Computed values

Crystal, Space group, Theory, Result
hexagonal V4InAlC2, P-6m2, HSE03, unit cell volume 98.85 Å³; number of formula units Z 1
trigonal NiGe6, P-3m1, r²SCAN, unit cell volume 1569 Å³; number of atoms in the cell 77